vdW-DF-C09 run on AlNi4Y2Si3 (P-4m2, #115), under biaxial strain of -1.6% in the (001) plane finished: calculated band gap = 0.00 eV